Calculated properties

PET-OMat-S (machine-learned potential) run on orthorhombic SnNiCu2 [Amm2] finished: cell volume V (16 atoms) = 221.5 Å³
LDA run on tetragonal Al2Co3Mg [P4/mmm] finished: volume of the conventional unit cell = 69.01 Å³, number of formula units Z = 1
r²SCAN+D3(BJ)-ATM run on TiNbCN [P21/m] finished: cell volume (Z = 2) = 82.90 Å³
optB86b-vdW run on orthorhombic PdK2Se2 [Immm] finished: unit cell volume = 267.4 Å³, number of formula units Z = 2
HSE06 run on monoclinic NbTiHgLiO6 [Pc] finished: volume of the unit cell (20 atoms) = 226.0 Å³, volume per atom = 11.30 Å³
PBEsol run on tetragonal Al2ZnRhSr [I4mm] finished: unit cell volume (10 atoms) = 195.8 Å³
PET-OMat-S (machine-learned potential) run on TaTiMoPd [P4mm] finished: unit cell volume (4 atoms) = 65.48 Å³
r²SCAN+rVV10 run on monoclinic GaBa4Br3 [P2/c] finished: cell volume (16 atoms) = 610.6 Å³, volume per atom = 38.16 Å³
PBEsol run on AcOBr [P4/nmm] finished: conventional cell volume (6 atoms) = 135.0 Å³
optB86b-vdW run on trigonal Ta2TeSe3 [P3m1] finished: unit cell volume = 137.8 Å³, number of formula units Z = 1, volume per atom = 22.97 Å³
r2SCAN run on monoclinic NiEr2Ge [P21/m] finished: volume of the unit cell = 166.2 Å³, number of atoms in the cell = 8
PET-OMat-S (machine-learned potential) run on TiCoNi [Imma] finished: volume of the conventional unit cell = 148.3 Å³, number of formula units Z = 4
r2SCAN run on monoclinic RuFeP4 [P21/c] finished: cell volume V (Z = 2) = 163.7 Å³
PBE run on monoclinic lead tellurite [P21/m] finished: volume of the unit cell = 189.9 Å³, number of formula units Z = 2, volume per atom = 18.99 Å³
PBE run on B2 RuAl [Pm-3m] finished: cell volume (2 atoms) = 27.11 Å³
PBEsol run on monoclinic Al2NiRu4Ge3 [Cm] finished: unit cell volume (20 atoms) = 261.8 Å³
PET-MAD-S 1.6 (machine-learned potential) run on CaSeF6 [C2/m] finished: volume of the conventional unit cell (Z = 2) = 265.4 Å³
PBEsol run on MgZn3Si4As8 [P1] finished: cell volume V (16 atoms) = 348.9 Å³
PBE run on gallium nitride finished: cell volume = 47.54 Å³, number of atoms in the cell = 4, volume per atom = 11.89 Å³
PBE run on zinc-blende SnGe finished: cell volume V = 239.9 Å³, number of atoms in the cell = 8, volume per atom = 29.99 Å³
WC run on CaAgTe2 [P4/mmm] finished: unit cell volume = 110.2 Å³, number of atoms in the cell = 4
MACE-MPA-0 (machine-learned potential) run on monoclinic TlK2RbBr4 [P2/m] finished: unit cell volume = 313.3 Å³, number of atoms in the cell = 8
PET-OMAD-S (machine-learned potential) run on rhombohedral HgCd2Be2Te5 [R3m] finished: volume of the unit cell (hexagonal axes) = 878.5 Å³, number of atoms in the cell = 30, volume per atom = 29.28 Å³
PET-OMat-S (machine-learned potential) run on monoclinic Ti5Zr3Si4 [Pm] finished: cell volume = 205.9 Å³, number of atoms in the cell = 12, volume per atom = 17.16 Å³